{"formula": "hexagonal zinc sulfide", "case": "Li_Zn center, Δμ at the growth limit of lowest defect ΔHf", "xc": "r2SCAN with HSE06 band edges", "remark": "further charges may be stable", "formation energy with Fermi level at valence band top (charge +1) [eV]": 1.34, "formation energy with Fermi level at valence band top (charge 0) [eV]": 1.32, "formation energy with Fermi level at valence band top (charge -1) [eV]": 1.51}
{"formula": "nickel scandium oxide (Ni2Sc2O7)", "sg": "Fd-3m, cubic", "case": "V_Ni center, in equilibrium with the host's decomposition products", "xc": "r2SCAN with HSE06 band edges", "formation energy with Fermi level at valence band top (charge -4) [eV]": 12.57}
{"formula": "antimony trioxide", "sg": "Pccn, orthorhombic", "case": "S_O center, Wyckoff position 8e (0.15, 0.06, 0.86), at the chemical potential limit most favorable to the defect", "xc": "r2SCAN with HSE06 band edges", "remark": "further charges may be stable", "formation energy with Fermi level at valence band top (charge +2) [eV]": -0.49, "formation energy with Fermi level at valence band top (charge +1) [eV]": 0.08, "formation energy with Fermi level at valence band top (charge 0) [eV]": 0.67}
{"formula": "Ge2ON2", "sg": "Cmc21, orthorhombic", "case": "Al_Ge center, in equilibrium with the host's decomposition products", "xc": "r2SCAN with HSE06 band edges", "remark": "further charges may be stable", "formation energy with Fermi level at valence band top (charge 0) [eV]": 2.80, "formation energy with Fermi level at valence band top (charge -1) [eV]": 4.19}
{"formula": "Sr2ZnSbP", "sg": "P21/m", "case": "P on Sb's site, in the growth that favours it most", "xc": "r2SCAN+rVV10 with HSE06 band edges", "formation energy with Fermi level at valence band top (charge 0) [eV]": 0.48}
{"formula": "potassium gold phosphide (K2AuP)", "sg": "Cmcm, orthorhombic", "case": "H_i center, Δμ at the growth limit of lowest defect ΔHf", "xc": "r2SCAN+rVV10 with HSE06 band edges", "remark": "further charges may be stable", "formation energy with Fermi level at valence band top (charge +1) [eV]": 0.23, "formation energy with Fermi level at valence band top (charge -1) [eV]": 2.85}
{"formula": "Ag2ZnSiTe4", "sg": "I-4, tetragonal", "case": "Co_Zn center, Δμ at the growth limit of lowest defect ΔHf", "xc": "r2SCAN+rVV10 with HSE06 band edges", "formation energy with Fermi level at valence band top (charge +2) [eV]": 1.51, "formation energy with Fermi level at valence band top (charge +1) [eV]": 0.74, "formation energy with Fermi level at valence band top (charge 0) [eV]": 0.67, "formation energy with Fermi level at valence band top (charge -1) [eV]": 1.73, "formation energy with Fermi level at valence band top (charge -2) [eV]": 3.86}
{"formula": "strontium cobalt tantalum oxide (Sr2CoTaO6)", "sg": "Fm-3m, cubic", "case": "Li_Sr center, Δμ at the growth limit of lowest defect ΔHf", "xc": "r2SCAN with HSE06 band edges", "remark": "further charges may be stable", "formation energy with Fermi level at valence band top (charge -1) [eV]": 3.79}
{"formula": "ScPSe3S", "sg": "P-1, triclinic", "case": "Zr_Sc center, Δμ at the growth limit of lowest defect ΔHf", "xc": "r2SCAN+rVV10 with HSE06 band edges", "remark": "further charges may be stable", "formation energy with Fermi level at valence band top (charge +1) [eV]": -0.46, "formation energy with Fermi level at valence band top (charge 0) [eV]": 0.96, "formation energy with Fermi level at valence band top (charge -1) [eV]": 3.47}
{"formula": "CdAlSbS", "sg": "R3m, rhombohedral", "case": "Ni_Al center, Δμ at the growth limit of lowest defect ΔHf", "xc": "r2SCAN+rVV10 with HSE06 band edges", "formation energy with Fermi level at valence band top (charge +1) [eV]": 2.94, "formation energy with Fermi level at valence band top (charge 0) [eV]": 2.79, "formation energy with Fermi level at valence band top (charge -1) [eV]": 3.35, "formation energy with Fermi level at valence band top (charge -2) [eV]": 4.88}
{"formula": "Sr2RhSbO6", "sg": "P21/c, monoclinic", "case": "V_O center, Wyckoff position 4e (0.25, 0.72, 0.46), at the chemical potential limit most favorable to the defect", "xc": "r2SCAN with HSE06 band edges", "remark": "further charges may be stable", "formation energy with Fermi level at valence band top (charge 0) [eV]": 2.01, "formation energy with Fermi level at valence band top (charge -1) [eV]": 3.73, "formation energy with Fermi level at valence band top (charge -2) [eV]": 6.37}
{"formula": "AgSnO(AsO4)", "sg": "C2/c, monoclinic", "case": "F_O center, Wyckoff 4e, x = 0, y = 0.08, z = 0.25, equilibrated with the competing phases the compound would decompose into", "xc": "r2SCAN with HSE06 band edges", "formation energy with Fermi level at valence band top (charge +1) [eV]": -1.04, "formation energy with Fermi level at valence band top (charge 0) [eV]": 1.21}
{"formula": "polar orthorhombic zirconia", "case": "Zr_i center, Δμ at the growth limit of lowest defect ΔHf", "xc": "r2SCAN with HSE06 band edges", "remark": "further charges may be stable", "formation energy with Fermi level at valence band top (charge +4) [eV]": -9.30, "formation energy with Fermi level at valence band top (charge +3) [eV]": -6.01, "formation energy with Fermi level at valence band top (charge +2) [eV]": -2.47, "formation energy with Fermi level at valence band top (charge +1) [eV]": 1.04, "formation energy with Fermi level at valence band top (charge 0) [eV]": 4.93}
{"formula": "Cu3PSe4", "sg": "Pmn21", "case": "Zn on Cu's site, site 2a at 0 0.15 0, in the growth that favours it most", "xc": "r2SCAN with HSE06 band edges", "formation energy with Fermi level at valence band top (charge +1) [eV]": 0.35}
{"formula": "rutile SnO2", "sg": "P42/mnm", "case": "Ni on Sn's site, in the growth that favours it most", "xc": "r2SCAN with HSE06 band edges", "formation energy with Fermi level at valence band top (charge +2) [eV]": 1.71, "formation energy with Fermi level at valence band top (charge +1) [eV]": 2.31, "formation energy with Fermi level at valence band top (charge 0) [eV]": 2.16, "formation energy with Fermi level at valence band top (charge -1) [eV]": 4.14, "formation energy with Fermi level at valence band top (charge -2) [eV]": 6.62}
{"formula": "MgZnS2", "sg": "P-4m2", "case": "Zn on S's site, in the growth that favours it most", "xc": "r2SCAN with HSE06 band edges", "remark": "further charges may be stable", "formation energy with Fermi level at valence band top (charge +3) [eV]": -1.39, "formation energy with Fermi level at valence band top (charge +2) [eV]": -1.05, "formation energy with Fermi level at valence band top (charge +1) [eV]": 1.01, "formation energy with Fermi level at valence band top (charge 0) [eV]": 3.51, "formation energy with Fermi level at valence band top (charge -1) [eV]": 6.75, "formation energy with Fermi level at valence band top (charge -2) [eV]": 10.81}
{"formula": "AgCuGeSe3", "sg": "Cc, monoclinic", "case": "Cu_Ag center, Δμ at the growth limit of lowest defect ΔHf", "xc": "r2SCAN with HSE06 band edges", "formation energy with Fermi level at valence band top (charge 0) [eV]": 0.07}
{"formula": "SnTa2O6", "sg": "C2/c", "case": "interstitial Sn, in the growth that favours it most", "xc": "r2SCAN with HSE06 band edges", "remark": "further charges may be stable", "formation energy with Fermi level at valence band top (charge +4) [eV]": -3.40, "formation energy with Fermi level at valence band top (charge +3) [eV]": -1.98, "formation energy with Fermi level at valence band top (charge +2) [eV]": -0.54}
{"formula": "terbium rhodium iodide (Tb7RhI12)", "sg": "R-3, rhombohedral", "case": "V_Tb center, Wyckoff 3a (0, 0, 0), at the chemical potential limit that most favors the defect", "xc": "r2SCAN+rVV10 with HSE06 band edges", "remark": "further charges may be stable", "formation energy with Fermi level at valence band top (charge -1) [eV]": 0.38}
{"formula": "Rb₂AgAs₃Se₆", "sg": "P2₁/c, No. 14", "case": "praseodymium-for-silver substitution, in the growth that favours it most", "xc": "r2SCAN+rVV10 with HSE06 band edges", "remark": "further charges may be stable", "formation energy with Fermi level at valence band top (charge +2) [eV]": 0.62, "formation energy with Fermi level at valence band top (charge +1) [eV]": 1.28, "formation energy with Fermi level at valence band top (charge 0) [eV]": 1.87}
{"formula": "silver beryllium tin selenide (Ag2BeSnSe4)", "sg": "I-42m, tetragonal", "case": "Al_Sn center, Δμ at the growth limit of lowest defect ΔHf", "xc": "r2SCAN+rVV10 with HSE06 band edges", "remark": "further charges may be stable", "formation energy with Fermi level at valence band top (charge -1) [eV]": 0.61}
{"formula": "AgSnO(PO4)", "sg": "C2/c, monoclinic", "case": "F_O center, Wyckoff 4e, x = 0, y = 0.08, z = 0.25, equilibrated with the competing phases the compound would decompose into", "xc": "r2SCAN with HSE06 band edges", "formation energy with Fermi level at valence band top (charge +1) [eV]": -0.69, "formation energy with Fermi level at valence band top (charge -1) [eV]": 4.81}
{"formula": "AgBS2", "sg": "R3c, rhombohedral", "case": "V_S center, Wyckoff position 18b at (0.04, 0.25, 0.64), most favourable chemical potential limit for the defect", "xc": "r2SCAN with HSE06 band edges", "formation energy with Fermi level at valence band top (charge +2) [eV]": 1.76, "formation energy with Fermi level at valence band top (charge +1) [eV]": 2.22, "formation energy with Fermi level at valence band top (charge 0) [eV]": 2.08, "formation energy with Fermi level at valence band top (charge -1) [eV]": 4.55, "formation energy with Fermi level at valence band top (charge -2) [eV]": 7.47}
{"formula": "berlinite (aluminum phosphate)", "case": "Cl_O center, 6c position, (x, y, z) = (0.16, 0.74, 0.78), growth chemical potentials minimizing the defect's E_form", "xc": "r2SCAN with HSE06 band edges", "formation energy with Fermi level at valence band top (charge +1) [eV]": -2.42, "formation energy with Fermi level at valence band top (charge 0) [eV]": 2.90, "formation energy with Fermi level at valence band top (charge -1) [eV]": 7.72}